[PET-OMat-S (machine-learned potential)] AgInMg2S4 (Cm, monoclinic): cell volume V (16 atoms) = 385.1 Å³
[r2SCANh] AgB2CuS4 (I-4, tetragonal): unit cell volume = 242.2 Å³, number of formula units Z = 2
[DFT-HSE06] CuN2Ta (Pna2_1, orthorhombic): volume of the unit cell (Z = 4) = 204.8 Å³
[DFT-PBE] Mo3Ta (P4/mmm, tetragonal): unit cell volume (Z = 1) = 65.24 Å³
[DFT-r2SCAN] β-quartz-type BeF2: unit cell volume (Z = 3) = 109.3 Å³, volume per atom = 12.14 Å³
[DFT-r2SCAN] Co2GaNb2Sb (P-4m2, tetragonal): cell volume (Z = 1) = 98.22 Å³
[DFT-PBEsol] Al4Pt3Ru (P4/mmm, tetragonal): unit cell volume = 111.5 Å³, number of formula units Z = 1
[DFT-r2SCAN] KNaZnO2 (C2/c): cell volume V (Z = 4) = 298.6 Å³, volume per atom = 14.93 Å³
[HSE12s] CaCoGe (P4/nmm, tetragonal): unit cell volume = 113.2 Å³, number of atoms in the cell = 6
[DFT-PBEsol] Cl6GeNa2Sr (R3, rhombohedral): volume of the conventional unit cell (hexagonal axes, 30 atoms) = 795.3 Å³
[DFT-PBEsol] HfN3Zr2 (P2_1/m, monoclinic): conventional cell volume = 140.0 Å³, number of formula units Z = 2
[DFT-PBE] Al6MoTi (P4/mmm, tetragonal): cell volume V = 123.4 Å³, number of formula units Z = 1
[DFT-r2SCAN] O3Rb2Te (P-3, trigonal): unit cell volume (12 atoms) = 275.0 Å³
[r2SCAN+rVV10] In2OSc4 (I4/mmm, tetragonal): unit cell volume = 283.5 Å³, number of atoms in the cell = 14, volume per atom = 20.25 Å³
[LAK] BiPb2Sr (P4/mmm, tetragonal): cell volume = 138.9 Å³, number of formula units Z = 1, volume per atom = 34.71 Å³
[SevenNet-l3i5 (machine-learned potential)] AgAlPtRu (F-43m, cubic): unit cell volume = 239.3 Å³, number of atoms in the cell = 16
[DFT-r2SCAN] phenakite-type BeF4Li2: cell volume (hexagonal axes) = 1348 Å³, number of atoms in the cell = 126, volume per atom = 10.70 Å³
[PET-OMat-S+D3(BJ) (machine-learned potential)] BaO6SrTi2 (R3m, rhombohedral): volume of the unit cell (hexagonal axes) = 377.5 Å³, number of atoms in the cell = 30, volume per atom = 12.58 Å³
[PET-MAD-S 1.6 (machine-learned potential)] In2Al3As4P (I-4m2): unit-cell volume = 489.2 Å³, number of formula units Z = 2, volume per atom = 24.46 Å³
[DFT-r2SCAN] Ag2YInTe4 (I-4): unit-cell volume (16 atoms) = 569.7 Å³
[DFT-r2SCAN] perovskite AlNTi3: cell volume (5 atoms) = 69.77 Å³
[r2SCAN+rVV10] CsAlP2Se3S4 (C2): conventional cell volume = 592.9 Å³, number of atoms in the cell = 22
[DFT-r2SCAN] Dy2GePd (P2_1/m, monoclinic): volume of the unit cell = 181.8 Å³, number of formula units Z = 2, volume per atom = 22.72 Å³
[DFT-r2SCAN] CaCd3 (Pm-3m, cubic): unit cell volume (4 atoms) = 98.32 Å³
[DFT-PBEsol] PdAs2O6 (P-31m): volume of the unit cell = 95.84 Å³, number of atoms in the cell = 9
[PET-OMAD-S (machine-learned potential)] ZrGa3 (Pm-3m): cell volume (Z = 1) = 66.61 Å³
[DFT-r2SCAN] MoP (P-6m2): unit cell volume = 28.84 Å³, number of atoms in the cell = 2
[PET-OMat-S (machine-learned potential)] Ba2O8Os3 (C2/m, monoclinic): unit cell volume = 406.9 Å³, number of formula units Z = 2
[PET-OMat-S (machine-learned potential)] NbP2Ta (P-6m2, hexagonal): conventional cell volume = 64.29 Å³, number of formula units Z = 1
[r2SCAN+U] Mg5MnO6 (C2/m, monoclinic): unit cell volume = 230.6 Å³, number of atoms in the cell = 24
[DFT-r2SCAN] ordered Sc0.25Ga0.75N (P3m1, trigonal): unit-cell volume = 92.72 Å³, number of atoms in the cell = 8
[r2SCAN+rVV10] AlGaSr2 (P6_3/mmc, hexagonal): volume of the conventional unit cell = 280.1 Å³, number of formula units Z = 2, volume per atom = 35.01 Å³